Calculated properties

We ran r²SCAN on Ca₂OTe in #129 and found that its electron density of states mass is 0.45 m_e, its effective density of conduction states at 300 K is 7.6e+18 per cm³, its distance to the next conduction band is 0.64 eV, its hole mass is 0.81 m_e, its hole density of states mass is 2.3 m_e and its effective density of valence states at 300 K is 8.8e+19 per cm³.
When RbCuUS₄ in #2 is calculated with r²SCAN, the electron density of states mass is 7.3 m_e, the effective density of conduction states at 300 K is 5e+20 per cm³, the distance to the next conduction band of its spin is 0.03 eV, the distance to the conduction bottom of the other spin is 0.01 eV, the hole mass is 8.3 m_e and the hole density of states mass is 7.9 m_e.
We ran r²SCAN on ordered In₀.₅GaAl₀.₅O₃ in #15 and found that its electron density of states mass is 0.29 m_e, its effective density of conduction states at 300 K is 3.9e+18 per cm³, its distance to the next conduction band is 3.36 eV, its hole mass is 2.3 m_e, its hole density of states mass is 5.9 m_e and its effective density of valence states at 300 K is 3.6e+20 per cm³.
When K₂TlInSe₄ in #82 is calculated with r2SCAN+rVV10, the electron density of states mass is 0.32 m_e, the effective density of conduction states at 300 K is 4.6e+18 per cm³, the distance to the next conduction band is 1.74 eV, the hole mass is 0.65 m_e, the hole density of states mass is 0.72 m_e and the effective density of valence states at 300 K is 1.5e+19 per cm³.
When C6H8K2O8 in P21/c is calculated with r2SCAN+rVV10, the electron density of states mass is 24 m_e, the effective density of conduction states at 300 K is 2.9e+21 per cm³, the distance to the next conduction band is 0.00 eV, the hole mass is 5.5 m_e, the hole density of states mass is 8.0 m_e and the effective density of valence states at 300 K is 5.6e+20 per cm³.
We ran r2SCAN+rVV10 on LiTlZrSe₃ in #11 and found that its electron density of states mass is 3.9 m_e, its effective density of conduction states at 300 K is 1.9e+20 per cm³, its distance to the next conduction band is 0.16 eV, its hole mass is 0.70 m_e, its hole density of states mass is 0.77 m_e and its effective density of valence states at 300 K is 1.7e+19 per cm³.
When strontium yttrium niobate in #225 is calculated with r²SCAN, the electron density of states mass is 2.9 m_e, the effective density of conduction states at 300 K is 1.3e+20 per cm³, the distance to the next conduction band is 0.00 eV, the hole mass is 2.1 m_e, the hole density of states mass is 6.2 m_e and the effective density of valence states at 300 K is 3.9e+20 per cm³.
We ran r2SCAN+U+rVV10 on SrFe₂Cl₈ in #15 and found that its electron density of states mass is 28 m_e, its effective density of conduction states at 300 K is 3.7e+21 per cm³, its distance to the next conduction band of its spin is 0.00 eV, its hole mass is 28 m_e, its hole density of states mass is 11 m_e and its effective density of valence states at 300 K is 8.8e+20 per cm³.
We ran r²SCAN on KGdP₂O₇·2H₂O in #14 and found that its electron density of states mass is 39 m_e, its effective density of conduction states at 300 K is 6.1e+21 per cm³, its distance to the next conduction band of its spin is 0.00 eV, its distance to the conduction bottom of the other spin is 0.61 eV, its hole mass is 32 m_e and its hole density of states mass is 11 m_e.
We ran r2SCAN+rVV10 on ScPuI₆ in #12 and found that its electron density of states mass is 16 m_e, its effective density of conduction states at 300 K is 1.7e+21 per cm³, its distance to the next conduction band of its spin is 0.02 eV, its hole density of states mass is 12 m_e, its effective density of valence states at 300 K is 9.9e+20 per cm³ and its distance to the next valence band of its spin is 0.07 eV.
When C₂₂H₂₂MnN₈O₆S₂ in #2 is calculated with r2SCAN+rVV10, the electron density of states mass is 7.2 m_e, the effective density of conduction states at 300 K is 4.8e+20 per cm³, the distance to the next conduction band of its spin is 0.94 eV, the distance to the conduction bottom of the other spin is 0.01 eV, the hole density of states mass is 14 m_e and the effective density of valence states at 300 K is 1.3e+21 per cm³.
We ran r²SCAN on ScCmGe₂O₇ in #5 and found that its electron density of states mass is 0.27 m_e, its effective density of conduction states at 300 K is 3.5e+18 per cm³, its distance to the next conduction band of its spin is 1.20 eV, its distance to the conduction bottom of the other spin is 0.14 eV, its hole mass is 5.8 m_e and its hole density of states mass is 6.3 m_e.